Computed values

SCAN run on NbIr3 (Pm-3m) finished: unit-cell volume (4 atoms) = 57.25 Å³, volume per atom = 14.31 Å³
PET-MAD-S 1.6 (machine-learned potential) run on trigonal C4 Si1 Ti1 W2 (P3m1) finished: conventional cell volume (8 atoms) = 97.41 Å³, volume per atom = 12.18 Å³
r2SCAN run on Pb2WO5 (Cc) finished: volume of the unit cell = 484.8 Å³, number of atoms in the cell = 32
TM run on rhombohedral O2 Pr1 Y1 (R-3m) finished: volume of the unit cell (hexagonal axes, 12 atoms) = 236.7 Å³
HSE06 run on monoclinic Li2 Mg1 Na2 Te4 Zn1 (Cm) finished: volume of the conventional unit cell = 546.6 Å³, number of formula units Z = 2
PBE+D3(BJ) run on BiTaSe4 (P2/m) finished: unit cell volume (6 atoms) = 151.5 Å³, volume per atom = 25.24 Å³
LDA run on tetragonal As2 Ge2 Nb1 Ti1 (P4mm) finished: unit cell volume (6 atoms) = 96.18 Å³
OFR2 run on rhombohedral Ta4 W1 (R-3m) finished: volume of the unit cell (hexagonal axes, Z = 3) = 259.7 Å³, volume per atom = 17.31 Å³
r²SCAN+U run on CoIr2O4 (Fd-3m) finished: cell volume (56 atoms) = 646.2 Å³
r2SCAN run on La2MgO4 (Cmce) finished: cell volume (28 atoms) = 384.7 Å³
MACE-MPA-0 (machine-learned potential) run on tetragonal C4 Nb1 Ta1 Ti2 (P4mm) finished: unit cell volume (8 atoms) = 86.09 Å³
PBEsol run on Cd4TeSe2S (P-42m) finished: volume of the conventional unit cell = 229.9 Å³, number of formula units Z = 1